## cubic Zn2Ti3O8
r²SCAN results
specific heat capacity at 300 K: 0.607 J/(g K)

## ZnO
r²SCAN results
specific heat capacity at 300 K: 0.494 J/(g K)

## tetragonal Mg2VO4 (#141)
r2SCAN+U results
specific heat capacity at 300 K: 0.793 J/(g K)